Calculated properties

Compound, Symmetry, Theory, Result
orthorhombic Y2Sc3In4, No. 62, DFT (r2SCAN), energy above hull 0.0 meV/atom; cohesive energy 3.90 eV/atom; states at Fermi level 0.70 per eV per atom; unenhanced Sommerfeld coefficient 14.94 mJ/(mol K²); density 5.57 g/cm³
monoclinic Mg3Ir2Ga7, No. 15, DFT (r2SCAN), energy above hull 6 meV/atom; cohesive energy 3.67 eV/atom; states at Fermi level 0.34 per eV per atom; unenhanced Sommerfeld coefficient 9.6 mJ/(mol K²); density 7.49 g/cm³; formation energy with spin-orbit coupling -0.393 eV/atom
monoclinic Sc4CuAl, No. 8, DFT (r2SCAN), energy above hull 76 meV/atom; cohesive energy 4.15 eV/atom; states at Fermi level 0.59 per eV per atom; unenhanced Sommerfeld coefficient 8.28 mJ/(mol K²); density 3.55 g/cm³
orthorhombic Pt2AlO6, No. 58, DFT (r2SCAN), energy above hull 60 meV/atom; cohesive energy 4.83 eV/atom; states at Fermi level 0.41 per eV per atom; unenhanced Sommerfeld coefficient 8.73 mJ/(mol K²); density 9.11 g/cm³; formation energy with spin-orbit coupling -1.301 eV/atom
monoclinic La6Ru2Rh, No. 12, DFT (r2SCAN), energy above hull 32 meV/atom; cohesive energy 5.01 eV/atom; states at Fermi level 0.70 per eV per atom; unenhanced Sommerfeld coefficient 14.85 mJ/(mol K²); density 6.72 g/cm³
tetragonal Ca2MgPd3Ge4, No. 115, DFT (r2SCAN), energy above hull 68 meV/atom; cohesive energy 4.00 eV/atom; states at Fermi level 0.46 per eV per atom; unenhanced Sommerfeld coefficient 10.7 mJ/(mol K²); density 6.13 g/cm³
tetragonal Sr4Fe3O10, No. 139, r²SCAN+U, energy above hull 0.0 meV/atom; states at Fermi level 0.10 per eV per atom; unenhanced Sommerfeld coefficient 4.2 mJ/(mol K²); density 5.45 g/cm³
orthorhombic Ce2Rh3Bi5, No. 36, DFT (r2SCAN), energy above hull 58 meV/atom; cohesive energy 4.12 eV/atom; states at Fermi level 0.45 per eV per atom; unenhanced Sommerfeld coefficient 10.7 mJ/(mol K²); density 11.11 g/cm³
trigonal AgCrIrO6, No. 163, DFT (r2SCAN), energy above hull 131 meV/atom; cohesive energy 4.42 eV/atom; states at Fermi level 0.46 per eV per atom; unenhanced Sommerfeld coefficient 9.81 mJ/(mol K²); density 7.27 g/cm³; formation energy with spin-orbit coupling -1.041 eV/atom
hexagonal Ti3Co2Ga3, No. 189, DFT (r2SCAN), energy above hull 42 meV/atom; cohesive energy 4.48 eV/atom; states at Fermi level 0.44 per eV per atom; unenhanced Sommerfeld coefficient 8.24 mJ/(mol K²); density 6.87 g/cm³
Y2RhSi, Amm2, DFT (r2SCAN), energy above hull 31 meV/atom; cohesive energy 5.48 eV/atom; states at Fermi level 0.59 per eV per atom; unenhanced Sommerfeld coefficient 5.56 mJ/(mol K²); density 5.85 g/cm³
tetragonal SrZn4Sn3, No. 123, DFT (r2SCAN), energy above hull 86 meV/atom; cohesive energy 2.37 eV/atom; states at Fermi level 0.31 per eV per atom; unenhanced Sommerfeld coefficient 5.76 mJ/(mol K²); density 6.24 g/cm³; formation energy with spin-orbit coupling -0.189 eV/atom
orthorhombic Rh2Zn5Ga, No. 55, DFT (r2SCAN), energy above hull 43 meV/atom; cohesive energy 3.00 eV/atom; states at Fermi level 0.37 per eV per atom; unenhanced Sommerfeld coefficient 6.96 mJ/(mol K²); density 9.17 g/cm³
monoclinic La5Ir2Zn5, No. 12, DFT (r2SCAN), energy above hull 61 meV/atom; cohesive energy 3.92 eV/atom; states at Fermi level 0.88 per eV per atom; unenhanced Sommerfeld coefficient 24.8 mJ/(mol K²); density 7.81 g/cm³; formation energy with spin-orbit coupling -0.479 eV/atom
orthorhombic NbFe2B, No. 63, DFT (r2SCAN), energy above hull 111 meV/atom; cohesive energy 5.80 eV/atom; states at Fermi level 0.62 per eV per atom; unenhanced Sommerfeld coefficient 5.84 mJ/(mol K²); density 7.98 g/cm³
monoclinic Fe2Pd8Sn, No. 12, DFT (r2SCAN), energy above hull 24 meV/atom; cohesive energy 4.39 eV/atom; states at Fermi level 0.51 per eV per atom; unenhanced Sommerfeld coefficient 13.1 mJ/(mol K²); density 10.89 g/cm³; formation energy with spin-orbit coupling -0.256 eV/atom
cubic Cs4Ag3SrF12, No. 229, DFT (r2SCAN), energy above hull 41 meV/atom; cohesive energy 3.64 eV/atom; states at Fermi level 0.12 per eV per atom; unenhanced Sommerfeld coefficient 5.6 mJ/(mol K²); density 5.28 g/cm³
cubic ScNbCoRu, No. 216, DFT (r2SCAN), energy above hull 42 meV/atom; cohesive energy 5.74 eV/atom; states at Fermi level 0.38 per eV per atom; unenhanced Sommerfeld coefficient 3.56 mJ/(mol K²); density 7.96 g/cm³
monoclinic Ca4IrSb, No. 15, DFT (r2SCAN), energy above hull 44 meV/atom; cohesive energy 3.68 eV/atom; states at Fermi level 0.37 per eV per atom; unenhanced Sommerfeld coefficient 5.28 mJ/(mol K²); density 4.38 g/cm³; formation energy with spin-orbit coupling -0.672 eV/atom
monoclinic Co2NiPd8, No. 12, DFT (r2SCAN), energy above hull 27 meV/atom; cohesive energy 4.26 eV/atom; states at Fermi level 0.69 per eV per atom; unenhanced Sommerfeld coefficient 18.0 mJ/(mol K²); density 11.01 g/cm³
monoclinic Y2AlGe6, No. 12, DFT (r2SCAN), energy above hull 50 meV/atom; cohesive energy 4.33 eV/atom; states at Fermi level 0.26 per eV per atom; unenhanced Sommerfeld coefficient 5.49 mJ/(mol K²); density 5.84 g/cm³
hexagonal CaLaPt8Ga2, No. 191, DFT (r2SCAN), energy above hull 3 meV/atom; cohesive energy 5.65 eV/atom; states at Fermi level 0.42 per eV per atom; unenhanced Sommerfeld coefficient 11.8 mJ/(mol K²); density 14.25 g/cm³; formation energy with spin-orbit coupling -0.858 eV/atom
orthorhombic Ti8FeSi2, No. 71, DFT (r2SCAN), energy above hull 99 meV/atom; cohesive energy 5.01 eV/atom; states at Fermi level 0.80 per eV per atom; unenhanced Sommerfeld coefficient 20.9 mJ/(mol K²); density 4.84 g/cm³
tetragonal Sr2Mg3Au4Al, No. 115, DFT (r2SCAN), energy above hull 47 meV/atom; cohesive energy 3.23 eV/atom; states at Fermi level 0.43 per eV per atom; unenhanced Sommerfeld coefficient 10.1 mJ/(mol K²); density 7.62 g/cm³; formation energy with spin-orbit coupling -0.641 eV/atom
rhombohedral Ba3La3YSe8, No. 166, r²SCAN+rVV10, energy above hull 48 meV/atom; cohesive energy 5.32 eV/atom; states at Fermi level 0.33 per eV per atom; unenhanced Sommerfeld coefficient 11.6 mJ/(mol K²); density 5.23 g/cm³
Mn5B6, Cmmm, DFT (r2SCAN), energy above hull 17 meV/atom; cohesive energy 5.26 eV/atom; states at Fermi level 0.29 per eV per atom; unenhanced Sommerfeld coefficient 7.6 mJ/(mol K²); density 6.24 g/cm³
monoclinic BaCuRuO5, No. 15, r²SCAN+U, energy above hull 120 meV/atom; states at Fermi level 0.32 per eV per atom; unenhanced Sommerfeld coefficient 5.92 mJ/(mol K²); density 5.91 g/cm³
BaMnRuAs2, I-4m2, DFT (r2SCAN), energy above hull 119 meV/atom; cohesive energy 4.24 eV/atom; states at Fermi level 0.49 per eV per atom; unenhanced Sommerfeld coefficient 5.85 mJ/(mol K²); density 6.85 g/cm³
tetragonal La3Ir2B2N3, No. 139, DFT (r2SCAN), energy above hull 0.0 meV/atom; cohesive energy 6.58 eV/atom; states at Fermi level 0.26 per eV per atom; unenhanced Sommerfeld coefficient 6.0 mJ/(mol K²); density 9.49 g/cm³; formation energy with spin-orbit coupling -1.298 eV/atom
orthorhombic CaRu2Si2, No. 70, DFT (r2SCAN), energy above hull 35 meV/atom; cohesive energy 5.55 eV/atom; states at Fermi level 0.19 per eV per atom; unenhanced Sommerfeld coefficient 2.25 mJ/(mol K²); density 5.41 g/cm³
tetragonal Sc2Ni3IrGe4, No. 115, DFT (r2SCAN), energy above hull 55 meV/atom; cohesive energy 5.09 eV/atom; states at Fermi level 0.42 per eV per atom; unenhanced Sommerfeld coefficient 9.8 mJ/(mol K²); density 8.20 g/cm³; formation energy with spin-orbit coupling -0.626 eV/atom
orthorhombic Sr3Pd3Ga2, No. 63, DFT (r2SCAN), energy above hull 44 meV/atom; cohesive energy 3.59 eV/atom; states at Fermi level 0.48 per eV per atom; unenhanced Sommerfeld coefficient 9.12 mJ/(mol K²); density 6.21 g/cm³